PtAu₄ (#87) by EAM (force field) → volume of the unit cell (10 atoms) 165.0 Å³
fluorite-type BaCl₂ by PET-MAD-S 1.6 (machine-learned potential) → volume of the unit cell (12 atoms) 395.4 Å³
ZnCdC₂N₄ (#10) by DFT-PBEsol → volume of the unit cell 94.10 Å³, number of atoms in the cell 8
ThAsI (#62) by r2SCAN+rVV10 → volume of the unit cell 398.2 Å³, number of formula units Z 4
SnSe (#216) by MACE-MPA-0 (machine-learned potential) → volume of the unit cell (8 atoms) 303.7 Å³, volume per atom 37.96 Å³
β-Ge₃N₄ (#176) by DFT-PBE → volume of the unit cell 177.7 Å³, number of formula units Z 2, volume per atom 12.70 Å³
MgCdZn₂S₄ (#111) by DFT-r2SCAN → volume of the unit cell (8 atoms) 173.6 Å³
InGaSe₃ (#194) by r2SCAN+D3(BJ) → volume of the unit cell 245.3 Å³, number of atoms in the cell 10
HfPtPdAu (I-4m2) by AM05 → volume of the unit cell (8 atoms) 128.8 Å³
NaPbCoH6 (F-43m) by vdW-DF-C09 → volume of the unit cell (36 atoms) 369.8 Å³, volume per atom 10.27 Å³
Ta₄Nb₅Au (#123) by DFT-r2SCAN → volume of the unit cell (Z = 1) 179.7 Å³, volume per atom 17.97 Å³
BaMg₂N₂ (#164) by N12 → volume of the unit cell (5 atoms) 76.43 Å³
Bi₄As₂S₃ (#164) by HSE06+D3 → volume of the unit cell (9 atoms) 228.4 Å³
La₅B₂O₂N₄ (#12) by DFT-r2SCAN → volume of the unit cell 395.7 Å³, number of formula units Z 2
hexagonal HfB₂ by DFT-r2SCAN → volume of the unit cell (Z = 1) 29.57 Å³
Sc2Hf3N4 (P-3m1) by DFT-HSE06 → volume of the unit cell 114.6 Å³, number of atoms in the cell 9, volume per atom 12.74 Å³
Cd₅ZnO₆ (#38) by MACE-MPA-0 (machine-learned potential) → volume of the unit cell 368.4 Å³, number of formula units Z 2
wurtzite InSb by DFT-PBE → volume of the unit cell 145.0 Å³, number of formula units Z 2, volume per atom 36.24 Å³
Mo₆GaP (#200) by DFT-PBE → volume of the unit cell (8 atoms) 118.4 Å³, volume per atom 14.80 Å³
Cd3ZnGe4O12 (I41/a) by DFT-r2SCAN → volume of the unit cell 1837 Å³, number of atoms in the cell 160
PbO (#225) by DFT-PBEsol → volume of the unit cell 138.8 Å³, number of atoms in the cell 8
Sr₂Cu₃O₅ (#71) by DFT-r2SCAN → volume of the unit cell (20 atoms) 247.2 Å³, volume per atom 12.36 Å³
TaNb₃VN₅ (#160) by DFT-PBEsol → volume of the unit cell (hexagonal axes) 302.9 Å³, number of atoms in the cell 30
vacancy-ordered double perovskite Rb2SnCl6 (Fm-3m) by DFT-PBEsol → volume of the unit cell (Z = 4) 1027 Å³, volume per atom 28.52 Å³
NpRu₂Si₂ (#139) by DFT-HSE06 → volume of the unit cell (Z = 2) 167.0 Å³, volume per atom 16.70 Å³
BaZrN₂ (#129) by DFT-r2SCAN → volume of the unit cell 146.1 Å³, number of atoms in the cell 8
V2MoO8 (Cmm2) by DFT-PBEsol → volume of the unit cell 282.4 Å³, number of atoms in the cell 22
NbTiMo4 (P3m1) by DFT-HSE06 → volume of the unit cell 94.33 Å³, number of formula units Z 1
AlBAs₂ (#115) by DFT-PBE → volume of the unit cell 73.90 Å³, number of formula units Z 1
MnNi₆Rh₅ (#71) by DFT-r2SCAN → volume of the unit cell (Z = 2) 297.8 Å³, volume per atom 12.41 Å³
InSnSb (#216) by DFT-PBEsol → volume of the unit cell 374.5 Å³, number of formula units Z 4, volume per atom 31.21 Å³
Sc₂Ni₂GeSi (#187) by DFT-PBEsol → volume of the unit cell 89.12 Å³, number of atoms in the cell 6